Calculated properties

Na<sub>2</sub>WO<sub>4</sub> (Fd-3m) by DD-r2SCANH with spin-orbit coupling => calculated band gap 8.9 eV
Ba2YFeO6 (Fm-3m) by r2SCAN+U => Ba RMS displacement per axis at 0 K 0.035 angstrom, Y RMS displacement per axis at 0 K 0.033 angstrom, Fe RMS displacement per axis at 0 K 0.034 angstrom, O RMS displacement per axis at 0 K 0.059 angstrom
Ca<sub>2</sub>CrN<sub>3</sub> (P-1) by r2SCAN with spin–orbit coupling (remark: The undoped crystal's own electrons and holes change the coefficient by 10 μV/K or more up to 10¹⁹ per cm³ at 900 K, and the second set's often at heavier doping and lower temperature too. Those values, of which some even have their sign reversed, hang on the gap, and on giving electrons and holes the same relaxation time. r2SCAN usually makes a gap too narrow. HSE06 gives these bands a gap of 2.04 eV) => σ/τ at zero doping and T = 600 K 0.00067 ×10¹⁸ per Ω m s, σ/τ at zero doping and T = 900 K 0.028 ×10¹⁸ per Ω m s
Pb5CdSeTe5 (P3m1), -2.4% biaxial strain in the (0001) plane, other dimensions held by GLLB-SC => hole effective mass (harmonic mean over directions) 0.191 m0